Simulation summary

AgMg2AlS4 (I-42m, No. 121); DFT-r2SCAN; Ag RMS displacement per axis at 0 K 0.054 Å; Mg RMS displacement per axis at 0 K 0.060 Å; Al RMS displacement per axis at 0 K 0.052 Å; S RMS displacement per axis at 0 K 0.054 Å
CaRhTeO6 (P-31c, No. 163); DFT-r2SCAN; convex hull distance ΔE_hull 16 meV atom⁻¹; cohesive energy of the solid 4.59 eV/atom; crystal density 5.22 g cm⁻³; SOC-corrected formation energy -1.606 eV/atom
quaternary Heusler MnFeCoSi; r²SCAN+SOC; orbital contribution to the Mn magnetic moment with spins oriented along the a axis 0.020 Bohr magnetons; orbital contribution to the Fe magnetic moment with spins oriented along the a axis 0.032 Bohr magnetons; orbital contribution to the Co magnetic moment with spins oriented along the a axis 0.056 Bohr magnetons
BiCuPdSe3 (P212121), self-trapped electron; DFT-r2SCAN (remark: no self-trapped carrier was found); polaron binding energy 0.00 eV
CrB-type NbB (Cmcm, No. 63), +4.5% biaxial strain in (010), no Poisson relaxation; DFT-r2SCAN; min. optical phonon freq. at Γ (imag. as negative) 180.2 cm-1
perovskite SrSnO3 (Pnma, No. 62); G₀W₀@r²SCAN (with r²SCAN's spin-orbit coupling added); calculated smallest direct gap from G0W0 with spin-orbit coupling 4.15 eV; calculated offset of the smallest direct gap above the band gap in G0W0 with SOC 0.06 eV
Li3PS3O (Cm); DFT-r2SCAN; average volume per atom 17.0 Å^3/atom
LaRuAsN (P4/nmm, No. 129); DFT-r2SCAN; La-site Vzz -17.6 ×10²¹ V/m²; EFG asymmetry (La) 0.00; modulus of the lanthanum nuclear quadrupole coupling e²Qq/h 87.5 MHz; max. NQR freq. (La) 18.8 MHz; Ru-site Vzz 3.61 ×10²¹ V/m²; EFG asymmetry (Ru) 0.00
MgCd3Te4 (P-43m), interstitial Te; DFT-HSE06 (remark: further charges may be stable); (2+/0) thermodynamic transition level above the valence band edge 0.34 eV; (2+/0) thermodynamic transition level below the conduction band edge 1.66 eV
TlMnSbI6 (P312, No. 149), (11-20) facet, thickness t = 11.3 Å; DFT-HSE06; surface ionization potential 6.60 eV
Ca2ScTaO6 (P2_1/c, No. 14); DFT-r2SCAN; ΔEf -3.50 eV/atom
PtAu2Cu4 (I4/mmm); MACE-MPA-0 (machine-learned potential) (remark: without LO-TO splitting); highest Γ-point phonon frequency 217 cm-1